{"formula": "Sc3Hf2Sb3", "sg": "P63/mcm, No. 193", "case": "(10-10) surface", "xc": "r²SCAN+rVV10", "E_surf [J/m^2]": 1.4}
{"formula": "Fe6AlSn", "sg": "P4/mmm", "case": "(201) surface", "xc": "r2SCAN", "E_surf [J/m^2]": 1.9}
{"formula": "LiAg3O4", "sg": "Cmmm, No. 65", "case": "(021) surface", "xc": "r2SCAN", "E_surf [J/m^2]": 0.7}
{"formula": "C11H10Cl2CuIN2S2", "sg": "P-1", "case": "(010) surface, ending in H over S, C and CHS", "xc": "r²SCAN+rVV10", "E_surf [J/m^2]": 0.1}
{"formula": "KPbP", "sg": "P63mc, No. 186", "case": "(11-20) surface, 4.1 Å thick", "xc": "HISS", "remark": "doubtful: it includes the strain energy of another functional's geometry", "E_surf [J/m^2]": 0.4}
{"formula": "CdZnCl4", "sg": "P-42m", "case": "(101) surface", "xc": "r²SCAN+rVV10", "E_surf [J/m^2]": 0.2}
{"formula": "Cd2FeSbO6", "sg": "P21/c", "case": "(11-3) surface", "xc": "r2SCAN", "E_surf [J/m^2]": 1.2}
{"formula": "Ni3Pt7", "sg": "C2/m, No. 12", "case": "(11-1) surface", "xc": "r2SCAN", "E_surf [J/m^2]": 2.0}